Computed values

With r2SCAN+U, we obtain for Mg₂MnNb₂O₈ [#15] a rms displacement along one axis at 0 K (Mg) of 0.050 Å, a rms displacement along one axis at 0 K (Mn) of 0.044 Å, a rms displacement along one axis at 0 K (Nb) of 0.033 Å and a rms displacement along one axis at 0 K (O) of 0.055 Å. With GGA-PBEsol, we obtain for MgHgTe₂ [#31] (remark: doubtful) a mean electronic relative permittivity of 9.332 and a long-wavelength refractive index (mean over directions) of 3.055. Calculations on Ag₄I₃Cl [#221] with GFN1-xTB (tight binding) yield a computed band gap of 1.34 eV. Calculations on the (112) Sr₃AlHO₄ surface [#140] (top layer a half-occupied layer of Sr₄O₂, then 2 O) with r2SCAN meta-GGA yield a tensile surface stress averaged over directions of -0.4 N/m.